{"formula": "KSi2P3", "sg": "C2/c", "xc": "HSE06+D3", "energy of formation [eV/atom]": -0.43}